Computed values

formula & space group & case & functional & remark & result \\
\hline
tetragonal AgIn5Se8 & P-42m, tetragonal & excess electron self-trapped as a small polaron & r2SCAN+rVV10 & no self-trapped carrier was found & trapping energy 0.00 eV \\
72.7SiO2·13.3B2O3·7.9Al2O3·6.1ZrO2 glass & - & - & r2SCAN with HSE06's shift & a learned potential made the glass & computed Tauc gap 5.831 eV; refractive index at 633 nm 1.516 \\